{"compound": "KTlIn2TeSe3", "space_group": "P4/mbm", "method": "r2SCAN+rVV10", "enthalpy of formation [eV atom⁻¹]": -0.83}
{"compound": "SrAg2GeSe4", "space_group": "I222", "method": "r2SCAN+rVV10", "enthalpy of formation [eV atom⁻¹]": -0.79}
{"compound": "BaAs2", "space_group": "Pc", "method": "r2SCAN+rVV10", "enthalpy of formation [eV atom⁻¹]": -0.99}
{"compound": "Ca8Mn5Ti3O23", "space_group": "Pmm2", "method": "r2SCAN+U", "enthalpy of formation [eV atom⁻¹]": -2.84}